Computed values

Within PBEsol+DMFT at 600 K with a fixed double counting, ScNi4Sn (No. 216) (double counting: fixed, kelvin: 600) is found to have a smaller of the magnetic-ion shares of the valence and conduction band edge states in DMFT, taken as 0 when no gap exists or a wide band sets it of 0.0 %.
Within DFT (r2SCAN), BaCu3InS4 (No. 40) is found to have a total magnetic moment per atom of 0.00 μB per atom.